When a F-on-O antisite defect in F4OW (No. 79) (at the chemical potential limit most favorable to the defect) is calculated with r2SCAN+rVV10 with HSE06 band edges (remark: further charges may be stable; Its formation energy is below zero at every Fermi level, so either the crystal takes up this defect in bulk, or a competing phase that would limit it isn't listed), the formation energy with Fermi level at valence band top (charge +1) is -4.00 eV and the formation energy with Fermi level at valence band top (charge 0) is -0.54 eV.
When interstitial H in Na2BeB2O5 (C2/c) (in the growth that favours it most) is calculated with r2SCAN with HSE06 band edges, the formation energy with Fermi level at valence band top (charge +1) is -1.73 eV and the formation energy with Fermi level at valence band top (charge -1) is 6.33 eV.
When Al on Mg's site in BaCaMgSbP (Cmc21) (in the growth that favours it most) is calculated with r2SCAN+rVV10 with HSE06 band edges, the formation energy with Fermi level at valence band top (charge +1) is -0.40 eV and the formation energy with Fermi level at valence band top (charge 0) is 0.88 eV.
We ran r2SCAN with HSE06 band edges on an O monovacancy in cubic BaO3Zr (at the chemical potential limit most favorable to the defect) (remark: further charges may be stable) and found that its formation energy with Fermi level at valence band top (charge +2) is -6.58 eV, its formation energy with Fermi level at valence band top (charge +1) is -3.21 eV and its formation energy with Fermi level at valence band top (charge 0) is 1.06 eV.
When interstitial O in Ga2O3 (Pbcn) (in the growth that favours it most) is calculated with r2SCAN with HSE06 band edges, the formation energy with Fermi level at valence band top (charge +2) is 1.92 eV, the formation energy with Fermi level at valence band top (charge +1) is 2.99 eV, the formation energy with Fermi level at valence band top (charge 0) is 4.24 eV, the formation energy with Fermi level at valence band top (charge -1) is 8.02 eV and the formation energy with Fermi level at valence band top (charge -2) is 11.10 eV.
When a N dopant on a Se site in Hf2O5Se2Y2 (No. 139) (at the chemical potential limit most favorable to the defect) is calculated with r2SCAN with HSE06 band edges (remark: further charges may be stable), the formation energy with Fermi level at valence band top (charge +1) is 3.73 eV, the formation energy with Fermi level at valence band top (charge 0) is 3.28 eV and the formation energy with Fermi level at valence band top (charge -1) is 4.02 eV.
When H at an interstitial site in monoclinic NaS2Sb (at the chemical potential limit most favorable to the defect) is calculated with r2SCAN with HSE06 band edges, the formation energy with Fermi level at valence band top (charge +1) is 0.71 eV and the formation energy with Fermi level at valence band top (charge -1) is 2.27 eV.
We ran r2SCAN with HSE06 band edges on a Ta monovacancy in M-LiO8Ta3 (8f site at (0.24, 0.09, 0.75), most favorable growth conditions for the defect) and found that its formation energy with Fermi level at valence band top (charge -5) is 18.05 eV.
We ran r2SCAN with HSE06 band edges on Pd vacancy in CaPdP2O7 (Imma) (in the growth that favours it most) (remark: further charges may be stable) and found that its formation energy with Fermi level at valence band top (charge -2) is 3.33 eV.
We ran r2SCAN with HSE06 band edges on N on Se's site in HgGa4P4Se (R3m) (in the growth that favours it most) and found that its formation energy with Fermi level at valence band top (charge +1) is 3.70 eV, its formation energy with Fermi level at valence band top (charge 0) is 3.26 eV and its formation energy with Fermi level at valence band top (charge -1) is 3.31 eV.
When a Se monovacancy in MgPS2Se (No. 12) (at the chemical potential limit most favorable to the defect) is calculated with r2SCAN+rVV10 with HSE06 band edges (remark: further charges may be stable), the formation energy with Fermi level at valence band top (charge +2) is 0.68 eV, the formation energy with Fermi level at valence band top (charge +1) is 0.64 eV and the formation energy with Fermi level at valence band top (charge 0) is 1.02 eV.
When a vanadium monovacancy in InO4V-V (at the chemical potential limit most favorable to the defect) is calculated with r2SCAN with HSE06 band edges (remark: further charges may be stable), the formation energy with Fermi level at valence band top (charge +3) is 4.29 eV, the formation energy with Fermi level at valence band top (charge +2) is 4.86 eV, the formation energy with Fermi level at valence band top (charge +1) is 6.02 eV, the formation energy with Fermi level at valence band top (charge 0) is 7.18 eV, the formation energy with Fermi level at valence band top (charge -1) is 8.67 eV and the formation energy with Fermi level at valence band top (charge -2) is 11.14 eV.